compound  space group  theory  main component V_zz of the EFG tensor at S [×10²¹ V/m²]  EFG asymmetry parameter η at the S site  absolute value of eQV_zz/h at the sulfur nucleus [MHz]  highest NQR transition frequency for S [MHz]
C16H18N2O3S  P-1  r²SCAN+rVV10  -22.9  0.84  38.5  21.4